Cd5SeTe4 [R3m] (ε_biax = -2% in the (0001) plane) was studied in DFT-HSE06 (remark: without LO-TO splitting), where its highest optical phonon frequency at Γ equals 187 cm^-1. Ga2Se2Te [I41md] (ε_[001] = -1%, uniaxial) was studied in DFT-PBEsol (remark: without LO-TO splitting), where its highest optical phonon frequency at Γ equals 283 cm^-1.